Simulation summary

With PET-OMat, harmonic, at constant volume, on a structure that the potential relaxed and DFT didn't, we obtain for CoGa2VTe6 [R-3m] a harmonic heat capacity at 298 K by a learned potential of 240 J/(mol K).